* FeSn2SbO8 (space group P2): r²SCAN+U mean atomic volume 11 Å3/atom
* W3S2Se2Te2 (space group P3m1), -1% biaxial strain in the (0001) plane: r²SCAN+D3(BJ) mean atomic volume 21 Å3/atom
* tetragonal SrB$_{2}$C$_{2}$ (space group I4/mcm): r²SCANh mean atomic volume 12 Å3/atom
* monoclinic CaY$_{2}$ScSe$_{4}$ (space group P2/m): DFT (r2SCAN) mean atomic volume 23 Å3/atom